r2SCAN+rVV10 predicts that TiCuGaSi (Pmmm) has a unit cell volume of 54.16 Å³ and a number of formula units Z of 1.

r2SCAN+SOC gives Y2Rh3Ge (R-3m) a unit-cell volume (hexagonal axes, Z = 3) of 317.7 Å³.

rigid-ion Morse (force field) gives SnSi₃O₈ (Pmmm, no. 47) a unit-cell volume of 110.6 Å³ and a number of formula units Z of 1.

r2SCAN+rVV10 gives 1T-HfS₂ a volume of the unit cell of 67.11 Å³ and a number of atoms in the cell of 3.

DFT (PBEsol) gives In4GaAsSb4 (Imm2) a volume of the unit cell of 641.2 Å³ and a number of formula units Z of 2.

rVV10 gives 1T-PdSe₂ (P3̄m1, no. 164) a volume of the conventional unit cell of 63.17 Å³, a number of atoms in the cell of 3 and a volume per atom of 21.06 Å³.

DFT (PBE) gives rock-salt NbC (Fm3̄m, no. 225) a unit-cell volume (8 atoms) of 90.12 Å³.

r2SCAN+U predicts that Ni2CoMoO6 (C2/m) has a volume of the conventional unit cell of 437.6 Å³, a number of formula units Z of 4 and a volume per atom of 10.94 Å³.

DFT (PBE) gives Ba₂LaRuO₆ (R3̄, no. 148) a volume of the conventional unit cell (hexagonal axes) of 480.7 Å³, a number of formula units Z of 3 and a volume per atom of 16.02 Å³.

DFT (PBEsol) predicts that PdNi3In2 (P-6m2) has a conventional cell volume (Z = 1) of 94.76 Å³.

DFT (PBE) gives Y₃Sb₂As (Immm, no. 71) a cell volume V (12 atoms) of 337.4 Å³.

HSE06 hybrid DFT gives Ca₂GeS₃ (P3̄m1, no. 164) a volume of the conventional unit cell of 133.5 Å³ and a number of atoms in the cell of 6.

DFT (PBEsol) gives SrRh₂GeAs (Fmm2, no. 42) a unit cell volume of 371.3 Å³ and a number of atoms in the cell of 20.

rVV10 gives GdAlO3 perovskite (Pnma) a volume of the unit cell of 215.0 Å³, a number of formula units Z of 4 and a volume per atom of 10.75 Å³.

EAM (force field) gives Co₃Ag₄Cu (P2/m, no. 10) a unit cell volume (Z = 1) of 115.4 Å³ and a volume per atom of 14.42 Å³.

r2SCAN meta-GGA gives HgGeSb₂ (I4̄2d, no. 122) a unit cell volume (Z = 4) of 504.4 Å³.

r2SCAN meta-GGA predicts that Ti₄Nb₁₃ (I4/m, no. 87) has a volume of the conventional unit cell (Z = 2) of 604.2 Å³.

r2SCAN meta-GGA gives La₃Mg (P4/mmm, no. 123) a unit cell volume (4 atoms) of 140.8 Å³.

r2SCAN meta-GGA gives fcc Cu a volume of the conventional unit cell of 45.95 Å³ and a number of atoms in the cell of 4.

r2SCAN meta-GGA gives NaIr₂Ge₂ (I4/mmm, no. 139) a volume of the unit cell (10 atoms) of 176.4 Å³.

CAM-B3LYP gives Rb₂InBiBr₆ (R3, no. 146) a cell volume V (hexagonal axes) of 1278 Å³ and a number of formula units Z of 3.

HSE06 hybrid DFT gives Ca₆Bi₂O (Fm3̄m, no. 225) a unit cell volume of 1009 Å³ and a number of atoms in the cell of 36.

DFT (PBEsol) predicts that MnCoPdNi (Pmm2, no. 25) has a conventional cell volume of 48.68 Å³, a number of atoms in the cell of 4 and a volume per atom of 12.17 Å³.

SevenNet-0 (machine-learned potential) gives CoNiCuAl₃ (P3m1, no. 156) a cell volume V (6 atoms) of 73.32 Å³ and a volume per atom of 12.22 Å³.

BEEF-vdW gives Cu4Ru2NiAl9 (P4mm) a unit cell volume of 219.0 Å³ and a number of formula units Z of 1.

PET-OMat-S (machine-learned potential) predicts that PtSTe (P3m1, no. 156) has a unit cell volume (Z = 1) of 66.19 Å³.

r2SCAN+rVV10 predicts that FeGe₂F₆ (P1̄, no. 2) has a unit cell volume of 133.4 Å³ and a number of atoms in the cell of 9.

DFT (PBE) predicts that Al₃GaAs₄ (P3m1, no. 156) has a volume of the unit cell of 188.8 Å³ and a number of formula units Z of 1.

r2SCAN meta-GGA gives In₂AlSbAs₂ (P3m1, no. 156) a volume of the unit cell (6 atoms) of 171.9 Å³.

DFT (PBE) predicts that LuTeCl (P2₁/m, no. 11) has a unit cell volume (6 atoms) of 224.2 Å³ and a volume per atom of 37.37 Å³.

HSE06 hybrid DFT gives Hg₄STe₃ (P3m1, no. 156) a conventional cell volume of 263.8 Å³, a number of formula units Z of 1 and a volume per atom of 32.97 Å³.

SOGGA gives Fe₃Co₂ (Fmmm, no. 69) a unit cell volume (20 atoms) of 217.0 Å³.